First-principles data

amorphous Ta34Zr30Y20Sc16 oxide
functional: r2SCAN+rVV10
remark: a learned potential made the glass; this method failed its lab check; its conductivities tend to be low
Allen-Feldman thermal conductivity (100 K): 0.419 W/(m K)
Allen-Feldman thermal conductivity (150 K): 0.587 W/(m K)
Allen-Feldman thermal conductivity (200 K): 0.709 W/(m K)
Allen-Feldman thermal conductivity (250 K): 0.797 W/(m K)
Allen-Feldman thermal conductivity (400 K): 0.937 W/(m K)
Allen-Feldman thermal conductivity (500 K): 0.980 W/(m K)

melt-quenched amorphous Zr0.41Ti0.25La0.23Sr0.11O1.78
functional: r2SCAN+rVV10
remark: a learned potential made the glass; this method failed its lab check; its conductivities tend to be low
Allen-Feldman thermal conductivity (100 K): 0.419 W/(m K)
Allen-Feldman thermal conductivity (150 K): 0.581 W/(m K)
Allen-Feldman thermal conductivity (200 K): 0.697 W/(m K)
Allen-Feldman thermal conductivity (250 K): 0.778 W/(m K)
Allen-Feldman thermal conductivity (400 K): 0.907 W/(m K)
Allen-Feldman thermal conductivity (500 K): 0.946 W/(m K)